Calculated properties

[r2SCAN] Si2N2O (space group Cmc21, #36), oxygen-on-nitrogen antisite defect next to a nitrogen vacancy: (0/+2) CTL above the VBM = 1.30 eV, acceptor ionization energy (−1/0) = 4.51 eV, (−2/−1) CTL above the VBM = 4.93 eV